Q: What does r2SCAN+rVV10 give for the palladium tin sulfide PdSnS$_4$ [P2/m]?
A: The hole mass (at 8° from c) is 0.49 m_e, the hole mass (along b) is 2.3 m_e and the hole mass (at 8° from the normal to the bc plane) is 4.1 m_e.

Q: What does r2SCAN give for the scandium gallium sulfide ScGaS$_3$ [Pnma]?
A: The hole mass (along b) is 0.57 m_e, the hole mass (along a) is 3.5 m_e and the hole mass (along c) is 5.2 m_e.

Q: What does r2SCAN give for Cs3NaHg2H8 [P-3m1]?
A: The hole mass (in the ab plane) is 2.5 m_e and the hole mass (along c) is 4.4 m_e.

Q: What does r2SCAN+rVV10 give for C$_{12}$H$_8$CdN$_8$ [C2/c]?
A: The hole mass (along c) is 2.3 m_e.

Q: What does r2SCAN+rVV10 give for Am$_4$OBr$_6$ [P6$_3$mc]?
A: The hole mass (in the ab plane) is 26 m_e and the hole mass (along c) is 13 m_e.

Q: What does r2SCAN+rVV10 give for Y$_2$NBrCl$_2$ [C2/m]?
A: The hole mass (along b) is 0.95 m_e.

Q: What does r2SCAN give for the lanthanum palladium rhodium oxide La$_2$PdRhO$_6$ [C2/m]?
A: The hole mass (at 25° from the normal to the ab plane) is 1.5 m_e, the hole mass (along b) is 6.7 m_e and the hole mass (at 4° from [10−1]) is 9.2 m_e.

Task: estimate the r2SCAN+rVV10 result for RbHg$_2$BSe$_4$ [I222].
Answer: hole mass (along c) 0.97 m_e, hole mass (along b) 1.3 m_e and hole mass (along a) 1.9 m_e

Task: estimate the r2SCAN+rVV10 result for intermetallic Cs$_2$ZrBi$_2$ [Ibam].
Answer: hole mass (along c) 0.14 m_e, hole mass (along b) 0.98 m_e and hole mass (along a) 2.8 m_e

Task: estimate the r2SCAN result for BaPrTcN4 [P21/m].
Answer: hole mass (along b) 1.2 m_e, hole mass (at 10° from the normal to the ab plane) 7.4 m_e and hole mass (at 10° from a) 12 m_e

Q: What does r2SCAN+rVV10 give for Ba2LaInTe4 [P2/m]?
A: The hole mass (at 4° from the normal to the ab plane) is 0.31 m_e, the hole mass (along b) is 0.37 m_e and the hole mass (at 4° from a) is 0.90 m_e.

Task: estimate the r2SCAN+U result for MnSbF$_4$ [I4$_1$/amd].
Answer: hole mass (in the ab plane) 1.3 m_e and hole mass (along c) 0.36 m_e

Task: estimate the r2SCAN result for ThH2Se [Pmmn].
Answer: hole mass (along c) 0.33 m_e, hole mass (along b) 0.56 m_e and hole mass (along a) 3.7 m_e

Q: What does r2SCAN give for Na$_2$Tl(CO$_3$)(PO$_4$) [P2$_1$/m]?
A: The hole mass (along a) is 11 m_e.

Q: What does r2SCAN+rVV10 give for intermetallic FrK$_2$Au$_3$Bi$_2$ [R$\bar{3}$m]?
A: The hole mass (in the ab plane) is 0.52 m_e and the hole mass (along c) is 0.21 m_e.

Task: estimate the r2SCAN+U result for NaBi2MnO6 [R3].
Answer: hole mass (in the ab plane) 4.1 m_e and hole mass (along c) 5.5 m_e

Task: estimate the r2SCAN+rVV10 result for Cs$_3$As$_2$Br$_9$ [P$\bar{3}$m1].
Answer: hole mass (in the ab plane) 2.6 m_e and hole mass (along c) 0.54 m_e

Q: What does r2SCAN give for the barium hafnium oxide BaHf$_{15}$O$_{31}$ [P1]?
A: The hole mass (at 16° from the normal to the bc plane) is 2.1 m_e and the hole mass (at 16° from b) is 15 m_e.

Task: estimate the r2SCAN+rVV10 result for the thallium magnesium chloride Tl$_3$Mg$_2$Cl$_7$ [Cmmm].
Answer: hole mass (along c) 0.75 m_e, hole mass (along a) 1.4 m_e and hole mass (along b) 3.1 m_e

Task: estimate the r2SCAN result for the dysprosium sulfide Dy$_2$S$_3$ [Pnma].
Answer: hole mass (along a) 0.60 m_e, hole mass (along c) 1.0 m_e and hole mass (along b) 1.1 m_e

Task: estimate the r2SCAN+rVV10 result for NH4HS2O7 [P21/c].
Answer: hole mass (along b) 18 m_e, hole mass (at 8° from the normal to the ab plane) 26 m_e and hole mass (at 8° from a) 31 m_e

Task: estimate the r2SCAN+rVV10 result for Ce(HPO3)2 [P-3m1].
Answer: hole mass (in the ab plane) 1.9 m_e and hole mass (along c) 5.6 m_e

Q: What does r2SCAN give for KAsSeO$_6$ [P312]?
A: The hole mass (in the ab plane) is 7.8 m_e.

Q: What does r2SCAN+rVV10 give for KCd$_4$SbP$_2$ [R$\bar{3}$m]?
A: The hole mass (in the ab plane) is 0.30 m_e and the hole mass (along c) is 10 m_e.

Q: What does r2SCAN+U give for the magnesium titanium oxide Mg$_3$Ti$_9$O$_{20}$ [P1]?
A: The hole mass (at 10° from c) is 16 m_e and the hole mass (at 15° from the normal to the bc plane) is 47 m_e.

Q: What does r2SCAN give for Ac3PdO6 [P-1]?
A: The hole mass (at 4° from b) is 3.0 m_e, the hole mass (at 8° from [101]) is 8.6 m_e and the hole mass (at 23° from [10−1]) is 15 m_e.

Task: estimate the r2SCAN+rVV10 result for Cs$_2$SiB$_4$S$_9$ [C2].
Answer: hole mass (at 19° from [101]) 1.7 m_e, hole mass (along b) 3.3 m_e and hole mass (at 4° from [10−1]) 4.5 m_e

Q: What does r2SCAN+rVV10 give for the lithium cerium tin chloride Li$_2$CeSnCl$_8$ [P$\bar{1}$]?
A: The hole mass (at 4° from c) is 1.7 m_e and the hole mass (at 18° from [110]) is 10 m_e.

Q: What does r2SCAN+U give for NiSb$_3$(PO$_4$)$_6$ [R3]?
A: The hole mass (in the ab plane) is 33 m_e and the hole mass (along c) is 16 m_e.

Q: What does r2SCAN+rVV10 give for RbCuBr2F [P21/m]?
A: The hole mass (along b) is 1.0 m_e and the hole mass (along c) is 22 m_e.

Q: What does r2SCAN+rVV10 give for C9H20LiN3O2S [P-1]?
A: The hole mass (at 4° from [110]) is 6.6 m_e and the hole mass (at 4° from [1−10]) is 20 m_e.

Task: estimate the r2SCAN+rVV10 result for C$_{10}$H$_{14}$Cl$_4$N$_4$Zn [C2/c].
Answer: hole mass (at 16° from [101]) 3.6 m_e, hole mass (along b) 4.4 m_e and hole mass (at 12° from [10−1]) 7.1 m_e